Computed values

1. orthorhombic Au4SiBi (Cmcm, orthorhombic): DFT-r2SCAN imaginary part of the interband dielectric function at 3 eV 12, imaginary part of the interband dielectric function at 5 eV 5.9